Calculated properties

Crystal, Symmetry, Method, Result
tetragonal KAuS2, "P4/mbm, No. 127", r²SCAN+rVV10 shifted to the HSE06 gap, refractive index at 589 nm (across c) 2.53; refractive index at 589 nm (along c) 3.45
trigonal PbYInBr6, "P-31c, No. 163", r²SCAN+rVV10 shifted to the HSE06 gap, refractive index at 589 nm (across c) 2.16; refractive index at 589 nm (along c) 2.11
monoclinic CuH10C10P2O2I, "C2, No. 5", r²SCAN+rVV10 shifted to the HSE06 gap, refractive index at 589 nm (at 23° from c) 1.81; refractive index at 589 nm (along b) 2.19; refractive index at 589 nm (at 22° from a) 2.25
orthorhombic CaCrB3O7, "Cmme, No. 67", r²SCAN+U shifted to the HSE06 gap, refractive index at 589 nm (along a) 1.77; refractive index at 589 nm (along b) 1.83; refractive index at 589 nm (along c) 1.88
Na2PbPuF8, Pmmm, r²SCAN shifted to the HSE06 gap, refractive index at 589 nm (along a) 1.66; refractive index at 589 nm (along b) 1.62; refractive index at 589 nm (along c) 1.72
rhombohedral Ba2UVO6, "R-3m, No. 166", r²SCAN+U shifted to the HSE06 gap, refractive index at 589 nm (across c) 2.22; refractive index at 589 nm (along c) 2.21
orthorhombic FrHgCmSe3, "Cmcm, No. 63", r²SCAN+rVV10 shifted to the HSE06 gap, refractive index at 589 nm (along a) 2.74; refractive index at 589 nm (along b) 2.55; refractive index at 589 nm (along c) 2.83
tetragonal RbPaSe2S, "P4/mmm, No. 123", r²SCAN+rVV10 shifted to the HSE06 gap, refractive index at 589 nm (across c) 2.89; refractive index at 589 nm (along c) 2.92